Computed values

Mn2Ca4O7 [Cmce] was studied in r²SCAN+U, where its Ca-projected ⟨ω_ph⟩ equals 212 1/cm, its Mn-projected ⟨ω_ph⟩ equals 305 1/cm and its O-projected ⟨ω_ph⟩ equals 393 1/cm. Within DFT (r2SCAN), GaCa [Cmcm] is found to have a Ca-projected ⟨ω_ph⟩ of 152 1/cm and a Ga-projected ⟨ω_ph⟩ of 118 1/cm. Gd3BiO3 [C2/m] was studied in DFT (r2SCAN), where its average phonon wavenumber equals 218 1/cm, its T_D derived from the average phonon frequency equals 417 K, its width of the widest forbidden frequency range between phonon bands equals 12 1/cm, its vibrational energy at 0 K equals 40.5 meV/atom and its mass-specific isochoric heat capacity at 298 K equals 0.213 J g⁻¹ K⁻¹. KGaSe2O8 [C2/m] was studied in DFT (r2SCAN), where its K-projected ⟨ω_ph⟩ equals 108 1/cm, its Ga-projected ⟨ω_ph⟩ equals 223 1/cm, its Se-projected ⟨ω_ph⟩ equals 343 1/cm and its O-projected ⟨ω_ph⟩ equals 458 1/cm. Within DFT (r2SCAN), MgCu6O8 [Fm-3m] is found to have a Cu-projected ⟨ω_ph⟩ of 242 1/cm, a Mg-projected ⟨ω_ph⟩ of 272 1/cm and an O-projected ⟨ω_ph⟩ of 455 1/cm. Cs2NaC6N9 [P63/m] was studied in DFT (r2SCAN), where its Cs-projected ⟨ω_ph⟩ equals 53 1/cm, its Na-projected ⟨ω_ph⟩ equals 183 1/cm, its C-projected ⟨ω_ph⟩ equals 833 1/cm and its N-projected ⟨ω_ph⟩ equals 557 1/cm. MgO2 [Pa-3] was studied in DFT (r2SCAN), where its Mg-projected ⟨ω_ph⟩ equals 343 1/cm and its O-projected ⟨ω_ph⟩ equals 466 1/cm. Hf3Al2 [P42/mnm] was studied in DFT (r2SCAN), where its Hf-projected ⟨ω_ph⟩ equals 103 1/cm and its Al-projected ⟨ω_ph⟩ equals 295 1/cm. W2Gd2O9 [P-1] was studied in DFT (r2SCAN), where its Gd-projected ⟨ω_ph⟩ equals 122 1/cm, its W-projected ⟨ω_ph⟩ equals 204 1/cm and its O-projected ⟨ω_ph⟩ equals 457 1/cm. CaB2O4-I was studied in DFT (r2SCAN), where its Ca-projected ⟨ω_ph⟩ equals 206 1/cm, its B-projected ⟨ω_ph⟩ equals 914 1/cm and its O-projected ⟨ω_ph⟩ equals 525 1/cm.